Calculated properties

Pd4Pt3Zn (C2/m, #12) | r2SCAN | net magnetic moment 1.0 μB/formula unit
LiScS2 (I41/amd, #141) | PBE | net magnetic moment 0.00 μB/formula unit
Ca2Ni9O13 (C2/m, #12) | r2SCAN+U | net magnetic moment 10.00 μB/formula unit
ThI2Cl2 (I4122) | PBE | net magnetic moment 0.00 μB/formula unit
RuNi2Cu (R3m, #160) | PBEsol | net magnetic moment 0.46 μB/formula unit
CuGaTeI (P3m1, #156) | r2SCAN+rVV10 | net magnetic moment 0.00 μB/formula unit
Mg4RuRh6P6 (Im-3m) | PBEsol | net magnetic moment 0.00 μB/formula unit
Cs2CuPdBr5 (P4/mmm, #123) | r2SCAN+rVV10 | net magnetic moment 0.00 μB/formula unit
KCu2InF8 (I422, #97) | r2SCAN | net magnetic moment 0.00 μB/formula unit
LaRuRhP2 (I-4m2, #119) | r2SCAN | net magnetic moment 0.00 μB/formula unit
Er2V2O7 (Fd-3m, #227) | r2SCAN (remark: 4f moments left out) | net magnetic moment 2.00 μB/formula unit
Hf2AgN (Cmcm, #63) | r2SCAN | net magnetic moment 0.00 μB/formula unit